Computed values

Crystal & Space group & Functional & Elastic Debye temperature [K] \\
\hline
CoIn & Pm-3m, no. 221 & vdW-DF-cx & 316.9 \\